Calculated properties

Calculations on O vacancy in amorphous La2Si2O7 (mean over sites) with HSE06 (remark: this method failed its lab check; a learned potential made the glass) yield a U_eff (q = +1) of -1.84 eV, a U_eff (q = 0) of 2.19 eV and a U_eff (q = -1) of 0.03 eV.